DFT results

Mn2Fe4Co (space group C2, #5) was studied in r2SCAN meta-GGA, where its volume of the conventional unit cell equals 176.2 Å³ and its number of atoms in the cell equals 14.